First-principles data

Calculations on Ta₂PdS₆ (#12) with HSE06+SOC yield an intrinsic carrier conc. (T = 300 K) of 9.8e+16 cm^-3, an intrinsic carrier conc. (T = 600 K) of 5.5e+18 cm^-3 and an intrinsic carrier conc. (T = 900 K) of 2.5e+19 cm^-3.
Calculations on Ca₃ZnON₂ (#123) with HSE06+SOC yield an intrinsic carrier conc. (T = 900 K) of 2.5e+16 cm^-3.
With r2SCAN+SOC, we obtain for Pb₆S₅ (#12) (remark: The undoped crystal's own electrons and holes change the coefficient by 10 μV/K or more up to 10²⁰ per cm³ at 300 K, up to 10²⁰ at 600 K and up to 10²¹ at 900 K, and the second set's often at heavier doping and lower temperature too. Those values, of which some even have their sign reversed, hang on the overlap, and on giving electrons and holes the same relaxation time. r2SCAN can close a real gap. HSE06 gives these bands no gap) an intrinsic carrier conc. (T = 300 K) of 1.6e+20 cm^-3, an intrinsic carrier conc. (T = 600 K) of 2.4e+20 cm^-3 and an intrinsic carrier conc. (T = 900 K) of 3.6e+20 cm^-3.
With HSE06+SOC, we obtain for Ba₂SrBN₃ (#123) an intrinsic carrier conc. (T = 900 K) of 1.8e+15 cm^-3.
Calculations on YCuO3 (Pbcm) with r2SCAN+SOC (remark: The undoped crystal's own electrons and holes change the coefficient by 10 μV/K or more up to 10¹⁸ per cm³ at 900 K, and the second set's often at heavier doping and lower temperature too. Those values hang on the gap, and on giving electrons and holes the same relaxation time. r2SCAN usually makes a gap too narrow) yield an intrinsic carrier conc. (T = 900 K) of 3.6e+17 cm^-3.
Calculations on Sc2S3 (Fddd) with r2SCAN+SOC yield an intrinsic carrier conc. (T = 900 K) of 3.4e+16 cm^-3.
Calculations on Sr₃In₂P₄ (#58) with HSE06+SOC yield an intrinsic carrier conc. (T = 900 K) of 1.1e+16 cm^-3.